Hf<sub>2</sub>NbMn<sub>8</sub>Al (P3m1, #156) by r²SCAN → bulk modulus 94 GPa
K<sub>5</sub>TeO<sub>6</sub> (C2/m, #12) by r²SCAN → energy of formation -1.49 eV/atom
C<sub>2</sub>H<sub>8</sub>N<sub>2</sub>S<sub>2</sub>Zn<sub>2</sub> (Pbca, #61) by r2SCAN+rVV10 → quadrupole coupling size (S) 5.17 MHz, highest NQR line (S) 2.74 MHz
MgZrRh (P4/nmm, #129) by PET-OMat-S (machine-learned potential) → lowest optical phonon at the zone centre (negative if imaginary) 87.21 cm⁻¹
amorphous aluminum silicon oxynitride (Al<sub>0.63</sub>Si<sub>0.37</sub>O<sub>1.184</sub>N<sub>0.334</sub>) by r2SCAN+rVV10 (remark: a learned potential made the glass) → density 2.855 g/cm³, Young's modulus 140.756 GPa, mean coordination of the cations 4.224, mean bond length 1.768 Å, formation energy -2.642 eV/atom
Sc2HfAlC (P4/mmm) by r²SCAN → resistivity times mean free path, ρλ (along c) 17.31 10⁻¹⁶ Ω m²
SrCdGe (Pnma, #62) by HSE06 + spin-orbit coupling → undoped Seebeck coefficient (c, 300 K) -37 μV/K, undoped Seebeck coefficient (c, 600 K) -51 μV/K, undoped Seebeck coefficient (c, 900 K) -55 μV/K
paraelectric antimony sulphoiodide (Pnma, #62), neutral Sb interstitial (Sb<sub>i</sub>), 24-atom supercell, referenced to the pure elements by rVV10 → defect formation energy 2.63 eV
CrGeSbO<sub>6</sub> (P4<sub>2</sub>nm, #102) by r2SCAN+U → shear modulus 128 GPa, Young's modulus 324 GPa
AuGa<sub>5</sub> (C2/m, #12) by r²SCAN → interband ε2 (3 eV) 13, interband ε2 (5 eV) 3.5
In<sub>2</sub>GaNpBr<sub>6</sub> (R3, #146) by r2SCAN+rVV10 → energy above hull 106 meV/atom, cohesive energy 3.32 eV/atom, density 4.77 g/cm³, formation energy with spin-orbit coupling -1.079 eV/atom
TaV<sub>2</sub>Pt (P4<sub>2</sub>/mmc, #131) by r²SCAN → states at Fermi level with spin-orbit coupling 0.87 per eV per atom, cohesive energy with spin-orbit coupling 5.93 eV/atom
WPd<sub>3</sub> (Fmmm, #69) by PET-OMat-S (machine-learned potential) → highest zone-centre vibration of the computed cell 229.9 cm⁻¹
Y<sub>3</sub>GeS<sub>2</sub> (Immm, #71) by r²SCAN → bulk modulus 84 GPa
Zr<sub>4</sub>O<sub>5</sub>N<sub>2</sub> (P1, #1) by r²SCAN → volume 12.2 Å³/atom
anti-CdI2-type CW<sub>2</sub> by SevenNet-0 (machine-learned potential) → shear modulus (Hill average) 56.17 GPa, Young's modulus (Hill average) 158.8 GPa, elastic constant C11 363.5 GPa, elastic constant C12 243.0 GPa, elastic constant C13 289.5 GPa, elastic constant C33 432.6 GPa; vs experimental value: CW2 (Fe2N type): Young's modulus = 421 GPa
Au2CuAl (C2/m) by r²SCAN → states at Fermi level with spin-orbit coupling 0.26 per eV per atom
KNiIrBr<sub>6</sub> (P312, #149) by HSE06 → computed least direct gap 3.25 eV, computed band gap with spin-orbit coupling 2.96 eV
BaCa<sub>2</sub>S<sub>3</sub> (P-3m1, #164), electron carriers by HSE06 + spin-orbit coupling → Seebeck coefficient at 300 K (doping 1e+18 per cm³) -502 μV/K, Seebeck coefficient at 300 K (doping 1e+19 per cm³) -306 μV/K, Seebeck coefficient at 300 K (doping 1e+20 per cm³) -129 μV/K, Seebeck coefficient at 300 K (doping 1e+21 per cm³) -32 μV/K
NbMoB (Cmcm) by BEEF-vdW → density of states within about 0.2 eV of the Fermi level 0.417 states/eV per atom
UOSe (uranium oxide selenide) (P4/nmm, #129) by r²SCAN → field gradient Vzz (O) 0.39 ×10²¹ V/m², field gradient's asymmetry (O) 0.00, quadrupole coupling size (O) 0.242 MHz, highest NQR line (O) 0.073 MHz, field gradient Vzz (Se) -5.90 ×10²¹ V/m², field gradient's asymmetry (Se) 0.00
CeHf<sub>3</sub>O<sub>8</sub> (P1, #1), Hf vacancy defect (Vac<sub>Hf</sub>), 1a site (0.48, 0.51, 0.95), most favorable growth conditions for the defect by r2SCAN with HSE06 band edges → formation energy with Fermi level at valence band top (charge +3) 3.85 eV, formation energy with Fermi level at valence band top (charge +1) 4.71 eV, formation energy with Fermi level at valence band top (charge 0) 6.08 eV, formation energy with Fermi level at valence band top (charge -1) 7.62 eV, formation energy with Fermi level at valence band top (charge -2) 9.23 eV, formation energy with Fermi level at valence band top (charge -3) 10.98 eV
V<sub>3</sub>Au<sub>2</sub> (I4/mmm, #139), isolated Mn solute atom by r²SCAN (remark: it replaces Au) → heat of solution at saturation 0.53 eV, change of volume -1.5 Å³ per solute atom, solute moment 4.1 μB
Pb3MgS2Se2 (R3m) by r²SCAN → lowest optical phonon at the zone centre (negative if imaginary) 36.53 cm⁻¹